DFT results

With DFT (r2SCAN), we obtain for rhombohedral NaClF$_{6}$ [#148] (remark: doubtful: two programs disagree under PBEsol) a n(193 nm) of 2.096 and an extinction coefficient κ (λ = 193 nm) of 0.356. With TASK, we obtain for orthorhombic H$_{4}$NiO$_{2}$I$_{2}$ [#53] (at p = 2.5 GPa) (remark: doubtful) a n(193 nm) of 2.190.